DFT results

Within PBE0, LiNaPb₂Cl₆ (R3, rhombohedral) (ordered, space group R3, 12% unlike pairs) (remark: doubtful: it includes the strain energy of another functional's geometry) is found to have a total energy with respect to the R3 configuration with 100% unlike-atom pairs of 28.85 meV/atom.